At the DFT-PBEsol level, rock-salt CsH in Fm-3m shows a volume of the conventional unit cell of 244.2 Å³, a number of atoms in the cell of 8 and a volume per atom of 30.53 Å³.
At the MACE-MPA-0 (machine-learned potential) level, In2HfCl2Br4 in C2/m shows a volume of the conventional unit cell of 627.6 Å³ and a number of formula units Z of 2.
According to HSE06+D3, stibnite Sb2S3 in Pnma has a volume of the conventional unit cell (20 atoms) of 492.5 Å³.
According to revTPSS, antifluorite magnesium germanide in Fm-3m has a volume of the conventional unit cell (Z = 4) of 258.1 Å³ and a volume per atom of 21.51 Å³.
At the DFT-PBEsol level, cubic zirconium oxysulfide shows a volume of the conventional unit cell (Z = 4) of 183.2 Å³.
According to DFT (LDA), SiSn in Pmna has a volume of the conventional unit cell of 202.4 Å³, a number of formula units Z of 4 and a volume per atom of 25.30 Å³.
At the DFT (LDA) level, Cd3HgSeTe3 in R3m shows a volume of the conventional unit cell (hexagonal axes) of 763.8 Å³ and a number of formula units Z of 3.
At the DFT-r2SCAN level, V2MoO8 in Pmmn shows a volume of the conventional unit cell (Z = 2) of 292.2 Å³.
At the DFT-HSE06 level, fluorite ceria shows a volume of the conventional unit cell (Z = 4) of 157.0 Å³.
At the MACE-MPA-0 (machine-learned potential) level, CaMg in Pnma shows a volume of the conventional unit cell (Z = 4) of 250.8 Å³ and a volume per atom of 31.35 Å³.
According to PBE0, K2AgIn3Se6 in C2/c has a volume of the conventional unit cell (96 atoms) of 2978 Å³.
According to BEEF-vdW, SnSiO4 in P2/c has a volume of the conventional unit cell (12 atoms) of 120.0 Å³.